Compound; Symmetry; Functional; Result
fluorite-type lutetium dihydride; Fm-3m; DFT (r2SCAN); "mean Lu Bader volume 14.6 Å^3; mean H Bader volume 8.3 Å^3"
Br6 Mn1 Pb1 Tl2; R-3; r2SCAN+U+rVV10; "mean Tl Bader volume 34.4 Å^3; mean Pb Bader volume 24.9 Å^3; mean Mn Bader volume 12.1 Å^3; mean Br Bader volume 37.3 Å^3"
Cs2 F6 Rb1 Tl1; Fm-3m; DFT (r2SCAN); "mean Cs Bader volume 38.5 Å^3; mean Rb Bader volume 23.6 Å^3; mean Tl Bader volume 14.7 Å^3; mean F Bader volume 17.7 Å^3"
PbTiF5; C2/c; r2SCAN+U; "mean Pb Bader volume 22.0 Å^3; mean Ti Bader volume 8.2 Å^3; mean F Bader volume 16.7 Å^3"